r2SCAN with spin–orbit coupling gives CuFeCaC (P4/nmm, #129) a magnetic anisotropy constant of -0.12 MJ/m³ and a magnetic anisotropy energy of -0.043 meV per magnetic atom.
r2SCAN with spin–orbit coupling gives VNa5Cl8 (Cmmm, #65) a magnetic anisotropy constant of 0.0004 MJ/m³, a magnetic anisotropy energy of 0.0009 meV per magnetic atom and a spin magnetisation of 0.07 T.
r2SCAN with spin–orbit coupling predicts that TiCoPt (Cmcm) has a magnetic anisotropy constant of 2.01 MJ/m³ and a magnetic anisotropy energy of 0.52 meV per magnetic atom.
r2SCAN with spin–orbit coupling predicts that CuMnO2 (C2/m) has a magnetic anisotropy constant of 2.03 MJ/m³ and a magnetic anisotropy energy of 0.59 meV per magnetic atom.
r2SCAN with spin–orbit coupling predicts that CoFe7 (C2/m, #12) has a magnetic anisotropy constant of 0.24 MJ/m³, a magnetic hardness parameter of 0.21, a bound on the energy product of 433 kJ/m³ and a spin magnetisation of 2.55 T.
r2SCAN with spin–orbit coupling predicts that alpha-MnNaO2 has a magnetic anisotropy constant of 2.26 MJ/m³ and a magnetic anisotropy energy of 0.61 meV per magnetic atom.
r2SCAN with spin–orbit coupling predicts that Mn3SbTe3 (P63/m, #176) has a magnetic anisotropy constant of 1.75 MJ/m³ and a magnetic anisotropy energy of 0.69 meV per magnetic atom.
r2SCAN with spin–orbit coupling gives Pd2MnMg (P4/mmm, #123) a magnetic anisotropy constant of -0.52 MJ/m³, a magnetic anisotropy energy of -0.20 meV per magnetic atom and a spin magnetisation of 0.89 T.
r2SCAN with spin–orbit coupling predicts that CoFe4V (P4/mmm, #123) has a magnetic anisotropy constant of -0.75 MJ/m³, a magnetic anisotropy energy of -0.055 meV per magnetic atom and a spin magnetisation of 1.72 T.
r2SCAN with spin–orbit coupling gives Pt3Ni2Fe (Cmmm, #65) a magnetic anisotropy constant of 2.24 MJ/m³, a magnetic anisotropy energy of 0.37 meV per magnetic atom, a magnetic anisotropy field of 6.2 T, a magnetic hardness parameter of 1.84, a bound on the energy product of 164 kJ/m³ and a spin magnetisation of 0.91 T.
r2SCAN with spin–orbit coupling gives MnKSbI6 (P312, #149) a magnetic anisotropy constant of 0.020 MJ/m³ and a magnetic anisotropy energy of 0.047 meV per magnetic atom.
r2SCAN with spin–orbit coupling predicts that ZrV4Ru5 (P4/mmm) has a magnetic anisotropy constant of 0.035 MJ/m³.
r2SCAN with spin–orbit coupling predicts that MnZnCl4 (P2/m, #10) has a magnetic anisotropy constant of 0.055 MJ/m³ and a magnetic anisotropy energy of 0.045 meV per magnetic atom.
r2SCAN with spin–orbit coupling predicts that Re3FeLa5O16 (P-1, #2) has a magnetic anisotropy constant of 1.52 MJ/m³, a magnetic anisotropy energy of 1.5 meV per magnetic atom and a spin magnetisation of 0.07 T.
r2SCAN with spin–orbit coupling gives TiMnGa5 (P4/mmm) a magnetic anisotropy constant of -0.28 MJ/m³ and a magnetic anisotropy energy of -0.19 meV per magnetic atom.
r2SCAN with spin–orbit coupling gives Pd3Ni (P63/mmc, #194) a magnetic anisotropy constant of 0.63 MJ/m³, a magnetic anisotropy energy of 0.22 meV per magnetic atom, a magnetic anisotropy field of 3.8 T, a magnetic hardness parameter of 2.16, a bound on the energy product of 34 kJ/m³ and a spin magnetisation of 0.41 T.
r2SCAN with spin–orbit coupling gives GaMnPd2 (I4/mmm, #139) a magnetic anisotropy constant of 0.50 MJ/m³ and a magnetic anisotropy energy of 0.18 meV per magnetic atom.
r2SCAN with spin–orbit coupling predicts that Ni5Zr (P6/mmm, #191) has a magnetic anisotropy constant of 0.15 MJ/m³, a magnetic anisotropy energy of 0.014 meV per magnetic atom, a magnetic anisotropy field of 1.5 T, a magnetic hardness parameter of 1.71, a bound on the energy product of 12 kJ/m³ and a spin magnetisation of 0.25 T.
r2SCAN with spin–orbit coupling predicts that Au2PdMn2 (C2/m, #12) has a magnetic anisotropy constant of 0.70 MJ/m³.
r2SCAN with spin–orbit coupling gives Fe9HfSc2 (R-3m, #166) a magnetic anisotropy constant of -0.98 MJ/m³, a magnetic anisotropy energy of -0.12 meV per magnetic atom and a spin magnetisation of 1.27 T.
r2SCAN with spin–orbit coupling predicts that Mn2ZnF6 (P42/mnm, #136) has a magnetic anisotropy constant of -0.081 MJ/m³ and a magnetic anisotropy energy of -0.029 meV per magnetic atom.
r2SCAN with spin–orbit coupling predicts that MnAs2O6 (P-31m) has a magnetic anisotropy constant of 0.0077 MJ/m³ and a magnetic anisotropy energy of 0.0045 meV per magnetic atom.
r2SCAN with spin–orbit coupling predicts that C14H12F2MnO6 (P21/c, #14) has a magnetic anisotropy constant of 0.0043 MJ/m³ and a magnetic anisotropy energy of 0.0089 meV per magnetic atom.